Formula  Space group  Method  Result
Ac2Hf3O9  No. 165  r²SCAN  cell volume 416.4 Å³; number of formula units Z 2; volume per atom 14.87 Å³
Cd2AlPO2  No. 36  r2SCAN+D3(BJ)  unit cell volume 401.2 Å³; number of atoms in the cell 24
Li6H2ClF3  No. 8  r2SCAN+D3(BJ)  cell volume 228.6 Å³; number of formula units Z 2; volume per atom 9.523 Å³
LuGaH4F2  No. 139  r²SCAN  volume of the unit cell (16 atoms) 230.4 Å³
LiOsAs2O6  No. 146  GGA-PBEsol  volume of the unit cell (hexagonal axes, Z = 3) 392.2 Å³; volume per atom 13.07 Å³
CaLa(O2)2F  No. 63  r²SCAN  unit cell volume (28 atoms) 373.2 Å³
GaVC2  No. 160  r2SCAN+rVV10  cell volume (hexagonal axes, 12 atoms) 143.1 Å³; volume per atom 11.92 Å³
Co4ZnB4  No. 71  r²SCAN  volume of the unit cell (Z = 2) 152.5 Å³
TiO2  No. 62  GGA-PBE  unit cell volume (12 atoms) 204.1 Å³
Y2P  No. 166  r2SCAN+rVV10  cell volume (hexagonal axes, 9 atoms) 247.0 Å³; volume per atom 27.45 Å³
RbN3  R-3m  SCAN0  unit cell volume (hexagonal axes, 12 atoms) 276.5 Å³
InAl2GaO6  No. 8  r2SCAN+rVV10  volume of the conventional unit cell (20 atoms) 214.2 Å³; volume per atom 10.71 Å³